At the HSE06 level, Al on Si's site next to interstitial H in 4H-SiC (P63mc) shows a trap level Et − Ev (0/-2) of 2.59 eV and a trap depth Ec − Et (0/-2) of 0.55 eV.

According to r2SCAN with HSE06 band edges, an O interstitial in Nb2O2(Se2O5)(SeO3)2 (No. 7) (remark: further charges may be stable) has a trap level Et − Ev (0/-2) of 2.15 eV and a trap depth Ec − Et (0/-2) of 1.56 eV.

At the HSE06 level, electrons trapped by the film itself in a-GeO (atomic ratio Ge:O = 33.3:66.7) (site-to-site average) (remark: this method failed its lab check; a learned potential made the glass) shows a trap level Et − Ev (-1/-2) of 4.56 eV, a trap depth Ec − Et (-1/-2) of 0.67 eV, a trap level Et − Ev (0/-2) of 5.08 eV and a trap depth Ec − Et (0/-2) of 0.15 eV.

According to r2SCAN with HSE06 band edges, Pb on Bi's site in BaBi2B4O10 (P21/c) (site 4e at 0.27 0.65 0.63) has a trap level Et − Ev (0/-1) of 1.50 eV and a trap depth Ec − Et (0/-1) of 3.20 eV.

According to HSE06, the H interstitial in Li8N2Se (No. 109) has a trap level Et − Ev (+1/-1) of 2.37 eV and a trap depth Ec − Et (+1/-1) of 0.64 eV.

According to HSE06, a vacant Si site complexed with the O interstitial in β-trisilicon tetranitride (remark: v_Si–O_i(-2) can rearrange into a lower defect; v_Si–O_i can rearrange into a lower defect) has a trap level Et − Ev (-2/-3) of 3.07 eV and a trap depth Ec − Et (-2/-3) of 2.71 eV.

At the DD-RSH-CAM level, an Ag atom occupying a Hf lattice site in monoclinic hafnium(IV) oxide (No. 14) shows a trap level Et − Ev (+1/0) of 0.62 eV, a trap depth Ec − Et (+1/0) of 6.25 eV, a trap level Et − Ev (0/-1) of 1.56 eV, a trap depth Ec − Et (0/-1) of 5.31 eV, a trap level Et − Ev (-1/-2) of 2.31 eV and a trap depth Ec − Et (-1/-2) of 4.56 eV.

At the DD-RSH-CAM level, a Si atom occupying an Al lattice site in GaAl2N3 (No. 8) (at (0.67, 0, 0.33), Wyckoff 2a) shows a trap level Et − Ev (+1/0) of 5.37 eV and a trap depth Ec − Et (+1/0) of 0.05 eV.

According to r2SCAN with HSE06 band edges, the H interstitial in paratellurite (tellurium(IV) oxide) has a trap level Et − Ev (+1/-1) of 2.96 eV and a trap depth Ec − Et (+1/-1) of 1.20 eV.

At the DD-RSH-CAM level, a N atom occupying an O lattice site in Ba2TiSi2O8 (No. 100) (Wyckoff site 2b, x = 0.5, y = 0, z = 0.37) shows a trap level Et − Ev (+1/0) of 2.19 eV, a trap depth Ec − Et (+1/0) of 6.21 eV, a trap level Et − Ev (0/-1) of 3.65 eV and a trap depth Ec − Et (0/-1) of 4.75 eV.

According to r2SCAN with HSE06 band edges, a Tm atom occupying a Zn lattice site in B3 zinc monoxide (remark: further charges may be stable; 4f levels left out) has a trap level Et − Ev (+1/0) of 2.37 eV and a trap depth Ec − Et (+1/0) of 0.03 eV.

At the r2SCAN with HSE06 band edges level, an Al atom occupying an Y lattice site in C-type yttrium sesquioxide (at (0, 0, 0), Wyckoff 8a) (remark: further charges may be stable) shows a trap level Et − Ev (+1/0) of 1.07 eV and a trap depth Ec − Et (+1/0) of 4.58 eV.

According to DD-RSH-CAM, Se vacancy in Mo2SeS3 (P3m1) has a trap level Et − Ev (0/-1) of 0.99 eV and a trap depth Ec − Et (0/-1) of 0.21 eV.

At the r2SCAN level, a Be atom occupying a Ga lattice site complexed with a N atom occupying an O lattice site in monoclinic gallium sesquioxide (remark: Be_Ga–N_O(+2) has rearranged away from the named sites; the host may rearrange around Be_Ga–N_O(+2); the host may rearrange around Be_Ga–N_O(+3)) shows a trap level Et − Ev (+3/+2) of 0.30 eV.

At the r2SCAN+rVV10 with HSE06 band edges level, a S interstitial in ordered CdSe0.25S0.75 (No. 160) shows a trap level Et − Ev (+1/0) of 0.25 eV and a trap depth Ec − Et (+1/0) of 1.46 eV.

At the HSE06 level, an Er atom occupying a Ca lattice site in ordered Ca3SbAs0.5P0.5 (No. 14) (reduced coordinates (0.37, 0.05, 0.25), position 4e) (remark: 4f levels left out) shows a trap level Et − Ev (+1/0) of 1.66 eV and a trap depth Ec − Et (+1/0) of 0.03 eV.

At the r2SCAN with HSE06 band edges level, a Mg interstitial in LiNbO3-type magnesium titanium trioxide (No. 161) (remark: further charges may be stable) shows a trap level Et − Ev (+2/+1) of 4.02 eV and a trap depth Ec − Et (+2/+1) of 1.09 eV.

At the r2SCAN with HSE06 band edges level, antisite S on the Al sublattice in tetragonal dialuminum trisulfide (Wyck. 16h, x/a = 0, y/b = 0.02, z/c = 0.67) shows a trap level Et − Ev (+1/0) of 0.98 eV, a trap depth Ec − Et (+1/0) of 1.61 eV, a trap level Et − Ev (0/-1) of 1.40 eV and a trap depth Ec − Et (0/-1) of 1.19 eV.

At the r2SCAN with HSE06 band edges level, an Y interstitial in Y2(CO3)3 (diyttrium tricarbonate) (No. 199) (remark: further charges may be stable) shows a trap level Et − Ev (+3/+1) of 4.39 eV, a trap depth Ec − Et (+3/+1) of 3.34 eV, a trap level Et − Ev (+1/0) of 5.64 eV, a trap depth Ec − Et (+1/0) of 2.09 eV, a trap level Et − Ev (0/-1) of 5.74 eV and a trap depth Ec − Et (0/-1) of 1.99 eV.

At the HSE06 level, Pd on Rb's site in Rb2Pd3Se4 (Fddd) shows a trap level Et − Ev (+1/0) of 0.10 eV, a trap depth Ec − Et (+1/0) of 1.52 eV, a trap level Et − Ev (0/-1) of 0.77 eV and a trap depth Ec − Et (0/-1) of 0.86 eV.

According to r2SCAN with HSE06 band edges, Al on Mg's site in Mg3P2 (Ia-3) has a trap level Et − Ev (+1/0) of 2.20 eV and a trap depth Ec − Et (+1/0) of 0.04 eV.

At the HSE06 level, C on As's site in InGa7As8 (F-43m) (site 16e at 0.13 0.13 0.13) shows a trap level Et − Ev (0/-1) of 0.03 eV and a trap depth Ec − Et (0/-1) of 1.02 eV.

At the r2SCAN with HSE06 band edges level, the H interstitial in Ag2HgSiS4 (No. 31) shows a trap level Et − Ev (+1/-1) of 1.36 eV and a trap depth Ec − Et (+1/-1) of 0.29 eV.

According to HSE06, a vacant Mg site in CaMgB14 (No. 74) has a trap level Et − Ev (-1/-2) of 1.24 eV and a trap depth Ec − Et (-1/-2) of 0.54 eV.